{"compound": "CsKCr2F8", "space_group": "P4/nmm", "method": "r²SCAN", "magnetic moment [μB per formula unit]": 0.00}
{"compound": "Ni5CoO6", "space_group": "P-3m1", "method": "SCAN", "remark": "another spin order may be lower", "magnetic moment [μB per formula unit]": 1.00}
{"compound": "Al3LaSrO7", "space_group": "Cmm2", "method": "r²SCAN", "magnetic moment [μB per formula unit]": 0.00}
{"compound": "Ca2MnI6", "space_group": "R-3", "method": "HSE", "remark": "other calculations of this phase find no net moment", "magnetic moment [μB per formula unit]": 5.00}
{"compound": "Be2Ta4C5", "space_group": "P-3m1", "method": "r²SCAN", "magnetic moment [μB per formula unit]": 0.00}
{"compound": "FeTe (iron(II) telluride)", "space_group": "P63/mmc", "method": "r²SCAN", "remark": "other calculations of this phase find no net moment", "magnetic moment [μB per formula unit]": 2.82}
{"compound": "Nb8Ta2O7", "space_group": "P4/mmm", "method": "r²SCAN", "magnetic moment [μB per formula unit]": 0.00}
{"compound": "PtCoFe", "space_group": "I4mm", "method": "GGA-PBE", "magnetic moment [μB per formula unit]": 4.78}
{"compound": "Cs3BP2", "space_group": "C2/c", "method": "r2SCAN+rVV10", "magnetic moment [μB per formula unit]": 0.00}
{"compound": "double perovskite WCoBa2O6", "method": "r2SCAN+U", "magnetic moment [μB per formula unit]": 0.00}
{"compound": "NiFeO5P", "space_group": "Pnma", "method": "r2SCAN+U", "magnetic moment [μB per formula unit]": 0.00}
{"compound": "TiCrSn", "space_group": "I4mm", "method": "r²SCAN", "magnetic moment [μB per formula unit]": 1.66}
{"compound": "La2CrNiO6", "space_group": "R-3", "method": "PBEsol+U", "remark": "another spin order may be lower", "magnetic moment [μB per formula unit]": 4.0}
{"compound": "RuFeTaSc", "space_group": "F-43m", "method": "r²SCAN", "magnetic moment [μB per formula unit]": 0.00}
{"compound": "Al2CaCl8", "space_group": "C2/c", "method": "r2SCAN+rVV10", "magnetic moment [μB per formula unit]": 0.00}
{"compound": "Np2U3CeS6", "space_group": "C2/m", "method": "r²SCAN", "magnetic moment [μB per formula unit]": 1.25}